First-principles data

Compound	Space group	System	Theory	Remark	Result
ThNBr	P4/nmm	interstitial N	r²SCAN+rVV10 with HSE06 band edges	further charges may be stable	transition level above valence band (+3/+1) 1.16 eV; transition level below conduction band (+3/+1) 2.47 eV
MgCu4Ag	F-43m	-	r²SCAN	-	permittivity at 633 nm (ε1) -15; permittivity at 633 nm (ε2) 7.7
MgMnCr5Te8	C2/m	-	r²SCAN	-	volume 25.0 Å³/atom
L12 AuCu3	-	Ca dopant on a Cu site (Ca_Cu), 1 in every 24 substituted	r²SCAN	-	substitution energy 0.11 eV